DFT results

| crystal | space group | functional | result |
|---|---|---|---|
| cubic Na4H3I | Pm-3m, #221 | PET-OMAD-S (machine-learned potential) | conventional cell volume (8 atoms) 179.0 Å³ |
| monoclinic La6PSb5 | C2/m, #12 | DFT-r2SCAN | conventional cell volume 817.0 Å³; number of formula units Z 2 |
| orthorhombic LiMgAuSe2 | Pccm, #49 | r2SCAN+D3(BJ)+SOC | conventional cell volume 217.6 Å³; number of formula units Z 2; volume per atom 21.76 Å³ |
| monoclinic Pd2Ag2AuIn2 | C2/m, #12 | DFT-r2SCAN | conventional cell volume 248.6 Å³; number of atoms in the cell 14 |
| trigonal CuB2I8 | P-3m1, #164 | PBE+D3(BJ) | conventional cell volume 375.6 Å³; number of atoms in the cell 11 |
| CsUO3Br | P21/m | DFT-r2SCAN | conventional cell volume 292.7 Å³; number of atoms in the cell 12 |
| Ba3SrGa4Si4 | P-6m2 | DFT-r2SCAN | conventional cell volume (12 atoms) 312.9 Å³ |
| trigonal Rb4TiPtCl12 | P-3m1, #164 | PET-MAD-S 1.6+D3(BJ) (machine-learned potential) | conventional cell volume 479.9 Å³; number of formula units Z 1 |
| HfZrTi2O8 | C222 | CHGNet 0.3.0 (machine-learned potential) | conventional cell volume 315.0 Å³; number of atoms in the cell 24 |
| CuMg2AlTe4 | I-4 | HSE06+D3 | conventional cell volume (16 atoms) 464.8 Å³ |
| trigonal AuSnSb | P3m1, #156 | DFT-PBEsol | conventional cell volume 73.30 Å³; number of atoms in the cell 3 |
| cubic Ca3Co2Ge3O12 | Ia-3d, #230 | r2SCAN+U | conventional cell volume (160 atoms) 1861 Å³; volume per atom 11.63 Å³ |
| cubic NiCuTe | F-43m, #216 | DFT (LDA) | conventional cell volume (Z = 4) 188.6 Å³ |
| tetragonal SrCaRu2O6 | I-42m, #121 | DFT-r2SCAN | conventional cell volume (20 atoms) 236.2 Å³ |
| tetragonal SrAg2S2 | I4/mmm, #139 | SevenNet-0 (machine-learned potential) | conventional cell volume 218.5 Å³; number of atoms in the cell 10 |
| AuAlTe2 | P-3m1 | MACE-MPA-0 (machine-learned potential) | conventional cell volume 101.2 Å³; number of formula units Z 1; volume per atom 25.30 Å³ |